Rb2NaTa3O9 in Amm2, No. 38, no spin
functional: r²SCAN
calculated VBM–CBM gap: 2.8 eV